DFT results

r2SCAN predicts that Ba2PtCuAl4 in Amm2 has a distance to the convex hull of 7 meV/atom, a cohesive energy (E_coh) of 4.08 eV per atom, an electronic density of states at the Fermi level N(E_F) of 0.50 per eV per atom, a bare Sommerfeld coefficient of 9.44 mJ/(mol K²), a ρ_calc of 5.52 g/cm³ and a formation enthalpy with spin-orbit coupling of -0.576 eV per atom.
PBEsol+DMFT predicts that the (010) surface of Zr2TiC2 in C2/m (7.0 Å film) has a coefficient of the T-linear term in the electronic heat capacity of 7.350 mJ/(mol K²).
PBEsol+DMFT predicts that WV3Se8 in Cm has a coefficient of the T-linear term in the electronic heat capacity of 39.55 mJ/(mol K²).
r2SCAN predicts that TbBi2O4I in P4/mmm has a heat capacity at constant volume (50 K) of 56.0 J/(mol K), a heat capacity at constant volume (100 K) of 99.2 J/(mol K), a heat capacity at constant volume (200 K) of 149.6 J/(mol K), a heat capacity at constant volume (298 K) of 172.0 J/(mol K), a heat capacity at constant volume (600 K) of 192.0 J/(mol K) and a heat capacity at constant volume (1000 K) of 196.8 J/(mol K).
r2SCAN gives GdZnAsO in P4/nmm a vibrational entropy S_vib at T = 50 K of 14.8 J/(mol K), a vibrational entropy S_vib at T = 100 K of 44.4 J/(mol K), a vibrational entropy S_vib at T = 200 K of 93.2 J/(mol K), a vibrational entropy S_vib at T = 298 K of 127.6 J/(mol K), a vibrational entropy S_vib at T = 600 K of 193.2 J/(mol K) and a vibrational entropy S_vib at T = 1000 K of 243.2 J/(mol K).
r2SCAN predicts that CaAg2Se2 in P-3m1 has a lowest zone-centre optic mode frequency (negative when imaginary) of 66.47 1/cm, an average linear CTE at 300 K of 19.27 10⁻⁶/K, a basal-plane linear expansion coefficient α_⊥ at 300 K of 21.58 10⁻⁶/K, a CTE ∥ c at 300 K of 14.63 10⁻⁶/K, a Grüneisen coefficient at a temperature of 300 K of 1.900 and an isobaric heat capacity at 300 K of 125.20 J/(mol K).
r2SCAN+rVV10 predicts that Rb3ZrSb2Te6 in C2/m has a distance to the convex hull of 46 meV/atom, a cohesive energy (E_coh) of 3.21 eV per atom, an electronic density of states at the Fermi level N(E_F) of 0.23 per eV per atom, a bare Sommerfeld coefficient of 6.6 mJ/(mol K²), a ρ_calc of 5.22 g/cm³ and a formation enthalpy with spin-orbit coupling of -0.777 eV per atom.
PBEsol predicts that Zr3Ti in Pm-3m has an average linear CTE at 300 K of 7.604 10⁻⁶/K, a Grüneisen coefficient at a temperature of 300 K of 1.137, an isobaric heat capacity at 300 K of 101.84 J/(mol K) and a third-law entropy at 298.15 K of 166.20 J/(mol K).
r2SCAN predicts that TiPt6Zn in P4/mmm has a distance to the convex hull of 0.0 meV/atom, a cohesive energy (E_coh) of 5.73 eV per atom, an electronic density of states at the Fermi level N(E_F) of 0.66 per eV per atom, a bare Sommerfeld coefficient of 12.48 mJ/(mol K²), a ρ_calc of 17.91 g/cm³ and a formation enthalpy with spin-orbit coupling of -0.680 eV per atom.
PBEsol+DMFT gives HfNb2C3 in P-3m1 a coefficient of the T-linear term in the electronic heat capacity of 4.110 mJ/(mol K²).
r2SCAN predicts that Sr3Ga3Ge2SbO14 in P321 has a vibrational entropy S_vib at T = 50 K of 37 J/(mol K), a vibrational entropy S_vib at T = 100 K of 133 J/(mol K), a vibrational entropy S_vib at T = 200 K of 322 J/(mol K), a vibrational entropy S_vib at T = 298 K of 478 J/(mol K), a vibrational entropy S_vib at T = 600 K of 819 J/(mol K) and a vibrational entropy S_vib at T = 1000 K of 1097 J/(mol K).
r2SCAN gives Ca2Y3Pt2 in C2/m a distance to the convex hull of 32 meV/atom, a cohesive energy (E_coh) of 4.78 eV per atom, an electronic density of states at the Fermi level N(E_F) of 0.58 per eV per atom, a bare Sommerfeld coefficient of 9.52 mJ/(mol K²), a ρ_calc of 6.18 g/cm³ and a formation enthalpy with spin-orbit coupling of -0.778 eV per atom.